Calculated properties

## LaAc5P6 (space group C2/m)
HSE06 results
calculated band gap: 0.5 eV

## In2S2Se (space group C2/c), (0 0 1)-oriented surface, 8.9 Å slab
HSE06 results
calculated band gap: 2.5 eV

## ordered Hf1.25Zr0.75S (space group Cm)
HSE06 results
calculated band gap: 0.0 eV

## InHf3F15 (space group R-3c)
HSE06 results
calculated band gap: 8.6 eV

## NbSnPtS6 (space group P3m1), +3.38% [1-100]/[11-20] shear strain
rev-vdW-DF2 results
calculated band gap: 0.0 eV

## YNiSiN, (100) slab, ≈7-Å-thick layer with the outermost Ni substituted by Cu, indices in the ordered crystal's lattice basis
HSE06 results
calculated band gap: 0.0 eV

## K2NaInI4 (space group P2/m), uniaxial strain ∥ [010]: +1.5%, transverse dimensions constant
HISS+SOC results
calculated band gap: 3.6 eV

## La2RuCo3 (space group P63/mmc), (10-10)-oriented surface, 13.3 Å slab
r2SCAN results
calculated band gap: 0.0 eV

## LaIr2Al2 (space group I4/mmm), same cell size and shape as LaIr2Ga2
r2SCAN+SOC results
calculated band gap: 0.0 eV

## ordered CdS0.25Se0.5Te0.25 (space group I-42m)
HSE06 results
calculated band gap: 1.5 eV

## CaCoIn4 (space group Pmma)
r2SCAN results
calculated band gap: 0.0 eV

## InBiO4 (space group Cmmm), (1 0 0)-oriented surface, 10.2 Å slab
LDA results
calculated band gap: 0.0 eV

## MgScNi (space group Cmcm), (0 0 1)-oriented surface, 3.8 Å slab
HSE06 results
calculated band gap: 0.0 eV

## Mn2PtGe (space group P4/mmm), -2.4% uniaxial strain along [100]
HSE12 results
calculated band gap: 0.0 eV

## Rb3Tl4Cl8 (space group C2/m)
HSE06 results
calculated band gap: 0.9 eV

## CsTiO6I (space group P312)
GW (G0W0 from PBE) results
calculated band gap: 4.2 eV

## calcium metagermanate perovskite (space group Pnma)
r2SCANh results
calculated band gap: 3.8 eV

## BaCaAuAs (space group F-43m)
HSE06 results
calculated band gap: 0.8 eV

## Sr2YFeO6 (space group Fm-3m)
vdW-DF-cx results
remark: not the ground state
calculated band gap: 0.2 eV

## ordered Ba0.5Ca0.5SrZnBi2 (space group Cm), biaxially strained by -1.5% in the (001) plane
HSE06 results
calculated band gap: 0.3 eV

## Hf4Zn3In (space group Pmmm)
r2SCAN results
calculated band gap: 0.0 eV

## Li6Mn5O10 (space group Cm)
HSE06 results
calculated band gap: 2.2 eV

## Ir4Cu3Al (space group I4/mmm)
PBEsol results
calculated band gap: 0.0 eV

## Zn2MoO4(TeO3) (space group P21), geometry: r2SCAN
evGW0 results
calculated band gap: 6.2 eV

## niobium-germanium (Nb3Ge) (space group P42/n)
r2SCAN results
calculated band gap: 0.0 eV
measured: Nb3Ge (phase not stated): band gap 0 eV (a metal, no gap)

## GdVO4 (space group I41/amd), -0.8% uniaxial strain along [001]
PBEsol results
calculated band gap: 2.9 eV

## Ag2PaF8 (space group Fmm2)
HSE06 results
calculated band gap: 0.3 eV

## Y2ZrS5 (space group Pnma)
HSE06 results
calculated band gap: 2.0 eV

## C12H9N3O2S (space group P-1)
HSE06 results
calculated band gap: 3.9 eV

## silver orthovanadate (Ag3VO4) (space group R3m)
DD-r2SCANH with spin-orbit coupling results
calculated band gap: 2.6 eV

## PbSn2S3 (space group P-3m1), -0.75% [1-100] uniaxial strain
r2SCAN results
calculated band gap: 0.0 eV

## GaSb3As4 (space group P-3m1), on the lattice of GaAl3As4
HSE06 results
calculated band gap: 0.0 eV